First-principles data

Crystal; Symmetry; Case; Method; Result
monoclinic Hf2Cr4Zn3C3; C2/c, monoclinic; -; DFT (r2SCAN); "closest Cr–C contact distance 1.97 Å; closest Hf–C contact distance 2.25 Å; closest Zn–Zn contact distance 2.59 Å"
tetragonal MgY2; P4/mmm, tetragonal; substitutional calcium impurity at the yttrium site (13-fold site), 1 in 16; optPBE-vdW; D(E) averaged from about 0.4 eV below to about 0.4 eV above EF 1.284 states/eV per atom